Calculated properties

We ran PBEsol on orthorhombic Hf₂SnTiO₈ in Cmm2 and found that its lowest optical phonon at the zone centre (negative if imaginary) is 87.08 cm⁻¹.
When triclinic Cd₄Zn₂Se₂Te₃S in P1 (-1% biaxial strain in the (100) plane) is calculated with PBEsol, the lowest optical phonon at the zone centre (negative if imaginary) is 33.39 cm⁻¹.
We ran SevenNet-0 (machine-learned potential) on cubic Li₂IrSb in F4̄3m and found that its lowest optical phonon at the zone centre (negative if imaginary) is 122.2 cm⁻¹.
We ran r2SCAN on trigonal Al₃PAs₂ in P3m1 (-1% uniaxial strain along [1-100]) and found that its lowest optical phonon at the zone centre (negative if imaginary) is 72.42 cm⁻¹, its mean lattice thermal conductivity at 300 K is 61.32 W/(m K), its lattice thermal conductivity across the c axis at 300 K is 68.32 W/(m K), its lattice thermal conductivity along the c axis at 300 K is 47.32 W/(m K) and its mean lattice thermal conductivity at 300 K with a single isotope of each element is 61.32 W/(m K).
When Zr2Ti3Cr in R-3m is calculated with PET-OMat-S (machine-learned potential), the lowest optical phonon at the zone centre (negative if imaginary) is -36.08 cm⁻¹.
When hexagonal ZrWS₄ in P6̄m2 is calculated with r2SCAN+D3(BJ), the lowest optical phonon at the zone centre (negative if imaginary) is 28.40 cm⁻¹.
We ran PBEsol on monoclinic In₂Ga₂AsP₂Sb in P2 (-2% biaxial strain in the (100) plane) and found that its lowest optical phonon at the zone centre (negative if imaginary) is 49.15 cm⁻¹.
When KSc2BiO6 in R3 (at 8 GPa) is calculated with PBEsol, the lowest optical phonon at the zone centre (negative if imaginary) is 135.7 cm⁻¹, the mean electronic relative permittivity is 5.227 and the long-wavelength refractive index (mean over directions) is 2.286.
We ran r2SCAN on rhombohedral Li₂TlAsCl₆ in R3̄ and found that its lowest optical phonon at the zone centre (negative if imaginary) is 33.52 cm⁻¹, its mean electronic relative permittivity is 3.481, its long-wavelength refractive index (mean over directions) is 1.866 and its birefringence (extraordinary less ordinary index) is -0.022.
We ran rVV10 on rhombohedral Sr₂AsPS₆ in R3 and found that its lowest optical phonon at the zone centre (negative if imaginary) is 52.52 cm⁻¹.
When Mg3Cu4In in I4/mmm is calculated with HSE06, the lowest optical phonon at the zone centre (negative if imaginary) is 68.66 cm⁻¹.
We ran PET-OMat-S (machine-learned potential) on tetragonal Nb₄Pd₃PtSi₈ in I4̄2m and found that its lowest optical phonon at the zone centre (negative if imaginary) is 49.82 cm⁻¹.